DFT results

Task: estimate the r2SCAN+U result for CoO6ScSr3 [R-3c].
Answer: Pugh's ratio B/G 1.63, vl 6.65 km s⁻¹, vt 3.86 km s⁻¹, average sound velocity 4.28 km s⁻¹, Debye temperature (ΘD) 542 K and glass limit of κ_lat 1.4 W/m-K

Q: What does r2SCAN give for L21 Ag2InPr (remark: metallic, and in good metals electrons carry most of the heat)?
A: The Pugh's ratio B/G is 3.33, the vl is 3.53 km s⁻¹, the vt is 1.63 km s⁻¹, the average sound velocity is 1.84 km s⁻¹, the Debye temperature (ΘD) is 194 K and the glass limit of κ_lat is 0.47 W/m-K.

Task: estimate the r2SCAN result for Ag2Ga9Mg3 [Immm] (remark: metallic, and in good metals electrons carry most of the heat).
Answer: Pugh's ratio B/G 4.43, vl 3.80 km s⁻¹, vt 1.58 km s⁻¹, average sound velocity 1.79 km s⁻¹, Debye temperature (ΘD) 203 K and glass limit of κ_lat 0.56 W/m-K

Q: What does r2SCAN give for Rh2Si2Zr [P21/m] (remark: metallic, and in good metals electrons carry most of the heat)?
A: The Pugh's ratio B/G is 2.94, the vl is 6.17 km s⁻¹, the vt is 2.99 km s⁻¹, the average sound velocity is 3.36 km s⁻¹, the Debye temperature (ΘD) is 402 K and the glass limit of κ_lat is 1.1 W/m-K.

Task: estimate the r2SCAN result for Ca4Ge3Ni4 [Cmcm] (remark: metallic, and in good metals electrons carry most of the heat).
Answer: Pugh's ratio B/G 2.23, vl 4.97 km s⁻¹, vt 2.64 km s⁻¹, average sound velocity 2.95 km s⁻¹, Debye temperature (ΘD) 327 K and glass limit of κ_lat 0.79 W/m-K

Task: estimate the r2SCAN result for Al3CuGe2Zr3 [P-62m] (remark: metallic, and in good metals electrons carry most of the heat).
Answer: Pugh's ratio B/G 1.75, vl 6.11 km s⁻¹, vt 3.48 km s⁻¹, average sound velocity 3.87 km s⁻¹, Debye temperature (ΘD) 448 K and glass limit of κ_lat 1.1 W/m-K

Q: What does r2SCAN give for P2PdSr2 [C2/m] (remark: metallic, and in good metals electrons carry most of the heat)?
A: The Pugh's ratio B/G is 1.81, the vl is 4.82 km s⁻¹, the vt is 2.72 km s⁻¹, the average sound velocity is 3.03 km s⁻¹, the Debye temperature (ΘD) is 313 K and the glass limit of κ_lat is 0.69 W/m-K.

Task: estimate the r2SCAN result for Ge2Rh3Y [Imma] (remark: metallic, and in good metals electrons carry most of the heat).
Answer: Pugh's ratio B/G 1.97, vl 5.60 km s⁻¹, vt 3.08 km s⁻¹, average sound velocity 3.44 km s⁻¹, Debye temperature (ΘD) 400 K and glass limit of κ_lat 1.0 W/m-K

Task: estimate the r2SCAN+U result for CaFeO8P2Sr [P-1].
Answer: Pugh's ratio B/G 2.18, vl 5.96 km s⁻¹, vt 3.18 km s⁻¹, average sound velocity 3.55 km s⁻¹, Debye temperature (ΘD) 453 K and glass limit of κ_lat 1.3 W/m-K

Q: What does r2SCAN+U give for Ca2IrNiO6 [C2/m]?
A: The Pugh's ratio B/G is 2.83, the vl is 6.06 km s⁻¹, the vt is 2.97 km s⁻¹, the average sound velocity is 3.34 km s⁻¹, the Debye temperature (ΘD) is 441 K and the glass limit of κ_lat is 1.3 W/m-K.

Q: What does r2SCAN+U give for LaMnO4 [I41/amd]?
A: The Pugh's ratio B/G is 3.47, the vl is 5.70 km s⁻¹, the vt is 2.60 km s⁻¹, the average sound velocity is 2.93 km s⁻¹, the Debye temperature (ΘD) is 354 K and the glass limit of κ_lat is 1.0 W/m-K.

Q: What does r2SCAN give for Mg2Sb2Zn [Ibam] (remark: metallic, and in good metals electrons carry most of the heat)?
A: The Pugh's ratio B/G is 2.07, the vl is 4.01 km s⁻¹, the vt is 2.17 km s⁻¹, the average sound velocity is 2.42 km s⁻¹, the Debye temperature (ΘD) is 250 K and the glass limit of κ_lat is 0.56 W/m-K.